Q: What does BLYP give for tetragonal ReMoO₆ (P4/mmm) (remark: doubtful: it includes the strain energy of another functional's geometry)?
A: The E_form is -1.90 eV atom⁻¹.

Task: estimate the DFT-PBEsol result for Sc2FePd (P4/mmm).
Answer: E_form -0.55 eV atom⁻¹

Q: What does DFT-r2SCAN give for tetragonal Ag₂AuAl (I4/mmm)?
A: The E_form is -0.14 eV atom⁻¹.

Task: estimate the DFT-r2SCAN result for rhombohedral Mg₂Ti₅C₃ (R3̄m).
Answer: E_form -0.65 eV atom⁻¹